Calculated properties

| formula | space group | functional | result |
|---|---|---|---|
| tetragonal CuFe3Mn4As4 | P-42m | r2SCAN meta-GGA | unit cell volume 175.4 Å³; number of atoms in the cell 12 |
| 2H-SiC | - | r²SCANh | unit cell volume (Z = 2) 41.12 Å³ |
| D022 Al3Ti | - | GGA-PBE | unit cell volume 127.2 Å³; number of atoms in the cell 8 |
| LiBa2GaO4 | P3221 | r2SCAN meta-GGA | unit cell volume 393.1 Å³; number of atoms in the cell 24 |
| face-centered cubic Pt | - | RPBE | unit cell volume (4 atoms) 63.54 Å³; volume per atom 15.88 Å³ |
| trigonal SbS | P-3m1 | r²SCAN+D3(BJ) | unit cell volume (Z = 6) 306.2 Å³ |
| orthorhombic TiCu2SeTe2 | Cmc2_1 | GGA-PBEsol | unit cell volume (24 atoms) 489.9 Å³ |
| MgScGa | P63/mmc | r²SCAN+SOC | unit cell volume (Z = 2) 115.1 Å³; volume per atom 19.18 Å³ |
| hexagonal NiCoC2N4 | P-6m2 | r²SCAN+rVV10 | unit cell volume 157.6 Å³; number of formula units Z 2 |
| tetragonal Si2CGe | P-4m2 | optB88-vdW | unit cell volume (8 atoms) 124.0 Å³ |
| tetragonal Al2Ca | I4/mmm | GGA-PBE | unit cell volume 134.8 Å³; number of atoms in the cell 6 |
| trigonal GaHgAsPo | P3m1 | r2SCAN meta-GGA | unit cell volume (4 atoms) 119.4 Å³ |